Computed values

According to r2SCAN with spin–orbit coupling, Hf2Ni3Rh3 (Pmmm, #47) has a spin-only saturation magnetization μ₀M_s of 0.19 T. At the HSE level, HfTi2Fe3Ir3Ga3 (Imm2, #44) shows a formation enthalpy of -0.6 eV/atom. According to r²SCAN, TaVGe (I4/mmm, #139) has a D(E) averaged from about 0.2 eV below to about 0.2 eV above E_F of 0.573 states/eV per atom. According to r2SCAN+rVV10, Zr(10-11) [P63/mmc]/SrZrO3(110) [Pm-3m] (remark: this method failed a lab check: work of separation) has an interface separation energy of 2.12 J m⁻². At the r2SCAN+rVV10 with HSE06 band edges level, MoSe2(0001) [P63/mmc]/CsCl(100) [Pm-3m], fit 3 shows a valence band offset E_v(MoSe2) − E_v(CsCl) of -0.394 eV and a conduction band offset E_c(MoSe2) − E_c(CsCl) of -5.58 eV. According to r2SCAN+rVV10, InGaZnO4(11-20) [R3m]/Mg3Sb2(10-11) [P-3m1] has an interface separation energy of 1.54 J m⁻², a minimum distance across the interface d_min of 1.95 Å and an interface dipole potential step ΔV of 0.38 eV. At the SCAN level, Sc6As2PSb2Bi (C2/m, #12) (remark: doubtful: it includes the strain energy of another functional's geometry) shows a ΔE_mix vs. C2/m Sc6As3Sb2Bi and C2/m Sc6P3Sb2Bi of 0.965 meV per atom. According to r2SCAN shifted to the HSE06 gap, wurtzite-derived Zn3MoN4 has a long-wavelength index of refraction of 2.62, a high-frequency dielectric constant of 6.85, an index of refraction at 589 nm of 2.78, an optical anisotropy Δn in the long-wavelength limit of 0.065, a birefringence at 589 nm of 0.085 and an Abbe's number of 13. At the r²SCAN level, Y2CuAu (P21/m) shows a reflectivity for light of wavelength 450 nm of 43 %, a reflectivity for light of wavelength 550 nm of 60 %, a reflectivity for light of wavelength 633 nm of 63 % and a reflectivity for light of wavelength 650 nm of 64 %. According to r2SCAN+U+rVV10, CoICl (Pna21, #33) has a V/N of 31 Å³ per atom. According to HSE, a P antisite on the B site (P_{B}) in Sr3(BO3)P (P63/mmc, #194) (remark: further charges may be stable) has a trap level E_t − E_v (1+/0) of 0.12 eV and a donor ionization energy (1+/0) of 2.79 eV. At the r2SCAN+rVV10 level, CsRbKBi (F-43m, #216) shows a V/N of 43 Å³ per atom. According to r²SCAN, Li4MgRh3O8 (R-3m) has a nearest-neighbour bond length d(Rh–O) of 2.04 Å, a nearest-neighbour bond length d(Mg–O) of 2.07 Å and a nearest-neighbour bond length d(Li–O) of 2.13 Å. According to r2SCAN with HSE06 band edges, a Te antisite on the Ba site (Te_{Ba}) in BaW2TeO9 (P21, #4) (remark: further charges may be stable) has a trap level E_t − E_v (4+/2+) of 0.75 eV and a trap depth E_c − E_t (4+/2+) of 3.86 eV. At the r2SCAN+rVV10 level, PtAl(110) [P213]/ZnS(110) [F-43m] (remark: this method failed a lab check: work of separation) shows an interface separation energy of 1.21 J m⁻². At the r2SCAN+rVV10 level, RbTlMoS4 (Cmcm, #63) shows an effective mass of holes in the c direction of 0.50 mₑ, a hole effective mass along b of 2.0 mₑ and a m_h* along a of 5.6 mₑ. According to r2SCAN+U, Cu2MnTi2O8 (Pmn21, #31) has a largest site-resolved magnetic moment of 2.60 μB, a net magnetization of 0.08 T and an E(lowest non-FM order) − E(FM) of -18 meV per magnetic atom. According to r²SCAN, TiNbMn4 (P63mc, #186) has a mass density of 6.92 g/cm^3, a cohesive energy E_c of 4.09 eV/atom and a DOS(E_F) of 0.78 per eV per atom. At the r²SCAN level, Ag2MgHfO4 (C2/m, #12) shows a theoretical E_gap of 2.2 eV. At the r2SCAN shifted to the HSE06 gap level, Bi2Cu(SeO3)4 (P21/c) shows a long-wavelength index of refraction of 1.94, a high-frequency dielectric constant of 3.76, an index of refraction at 589 nm of 1.98, an optical anisotropy Δn in the long-wavelength limit of 0.072, a birefringence at 589 nm of 0.079 and an Abbe's number of 32. At the r²SCAN level, the (20-1) TaBr3Cl surface (C2/m, #12) shows an E_vac − E_VBM of 6.3 eV. At the r2SCANh level, Pb8CrZr7O24 (Pm-3m, #221) shows a mass density of 8.14 g/cm^3. According to MACE-MPA-0 (machine-learned potential), Fe2Ir4GaAl (P4/mmm, #123) has an incompressibility of 242 GPa. According to r²SCAN, Pb2ZnS2Se (Cmc21, #36) has a mass density of 5.961 g/cm^3, a mean nearest-neighbour (NN) spacing of 2.472 Å, a length of lattice vector a of 12.03 Å, a b of 9.226 Å, a unit-cell parameter c of 6.255 Å and an average distance from the Pb site to its 4 nearest neighbors of 2.925 Å.